DFT results

Ga7Ni2Sc3 in Cmmm was studied in r²SCAN, where its shortest Ni–Ga distance equals 2.28 angstrom and its shortest Sc–Ga distance equals 2.82 angstrom.